Computed values

Crystal  Space group  Method  Volume [Å³/atom]
tetragonal Sn2CuPt9  P4/mmm  r²SCAN  16